formula, symmetry, functional, volume of the conventional unit cell [Å³], number of atoms in the cell
Ba2SrC4N2, P21/c, r²SCAN, 337.0, 18